Simulation summary

formula & symmetry & functional & remark & result \\
\hline
CsY3Sc2Zr3N9 & P3m1 & r2SCAN+rVV10 & - & surface area fraction of the dominant form on the equilibrium crystal shape 71 %; particle elongation (Gibbs–Wulff construction) 1; sphericity (Wulff construction) 0.60; E_form (5 nm NP) -1.764 eV atom⁻¹ \\
La5SrSe8 & I-4 & r2SCAN+rVV10 & 57% if the elements aren't told apart & surface area fraction of the dominant form on the equilibrium crystal shape 23 % \\